DFT results

* ScInN2 (P-4m2): DFT (LDA) direction-averaged hole mass m_h (harmonic mean) 1.064 m0, Hill-averaged shear modulus G_H 45.38 GPa, VRH Young's modulus 123.7 GPa, C11 245.2 GPa, C12 84.25 GPa
* GaAlP2 (P-4m2): DFT (LDA) direction-averaged hole mass m_h (harmonic mean) 0.267 m0